tetragonal SrC2 (I4/mmm) was studied in PBE, where its unit cell volume (6 atoms) equals 115.4 Å³.

O3-NaVS2 was studied in MACE-MPA-0 (machine-learned potential), where its cell volume (hexagonal axes, Z = 3) equals 216.1 Å³.

Within rVV10, monoclinic Ba2ZnO2Br2 (C2/m) is found to have a unit-cell volume of 352.8 Å³ and a number of atoms in the cell of 14.

Within r2SCAN, tetragonal LaNiAs2 (P4/nmm) is found to have a volume of the unit cell of 163.7 Å³, a number of formula units Z of 2 and a volume per atom of 20.46 Å³.

hexagonal NaBeSb (P63/mmc) was studied in r2SCAN+rVV10, where its unit cell volume (6 atoms) equals 135.7 Å³.

Within HSE06, trigonal Cd3PbSeTe3 (P3m1) is found to have a volume of the conventional unit cell of 290.0 Å³ and a number of formula units Z of 1.

cubic Y3GaO (Pm-3m) was studied in r2SCAN, where its unit-cell volume (5 atoms) equals 103.0 Å³ and its volume per atom equals 20.60 Å³.

Within r2SCAN+rVV10, double perovskite Cs2NaScBr6 is found to have a unit-cell volume (Z = 4) of 1323 Å³.